Q: What does DFT-PBEsol give for LuAlO3 (space group #62)?
A: The cell volume V (Z = 4) is 198.5 Å³.

Q: What does MACE-MPA-0 (machine-learned potential) give for ScBa2Cu3O7 (space group Pmmm)?
A: The cell volume V (Z = 1) is 173.7 Å³.

Task: estimate the DFT (LDA) result for zircon-type ScPO4 (space group I41/amd).
Answer: cell volume V (24 atoms) 243.4 Å³

Q: What does PET-OMat-S (machine-learned potential) give for Ta3V2CN4 (space group #187)?
A: The cell volume V is 102.1 Å³, the number of formula units Z is 1 and the volume per atom is 10.21 Å³.

Q: What does hybrid DFT (HSE06) give for ZnAlBO4 (space group #82)?
A: The cell volume V is 142.0 Å³, the number of atoms in the cell is 14 and the volume per atom is 10.14 Å³.

Task: estimate the MACE-MPA-0 (machine-learned potential) result for In3Al2N2P3 (space group R3m).
Answer: cell volume V (hexagonal axes) 592.8 Å³, number of formula units Z 3 and volume per atom 19.76 Å³

Task: estimate the PET-MAD-S 1.6 (machine-learned potential) result for InGa3AsSb3 (space group #8).
Answer: cell volume V 461.8 Å³ and number of atoms in the cell 16

Q: What does DFT (r2SCAN) give for Mn11Si9N20 (space group #82)?
A: The cell volume V (80 atoms) is 849.6 Å³.

Task: estimate the r2SCAN+rVV10 result for Nb2GaCl6 (space group #12).
Answer: cell volume V 417.3 Å³, number of formula units Z 2 and volume per atom 23.18 Å³

Task: estimate the PET-OMAD-S (machine-learned potential) result for Sc4RhGa3 (space group #123).
Answer: cell volume V 141.2 Å³, number of atoms in the cell 8 and volume per atom 17.65 Å³

Task: estimate the DFT (LDA) result for Ir2B (space group #194).
Answer: cell volume V 69.00 Å³ and number of atoms in the cell 6

Task: estimate the optB86b-vdW result for ZrWN2 (space group #174).
Answer: cell volume V (12 atoms) 140.8 Å³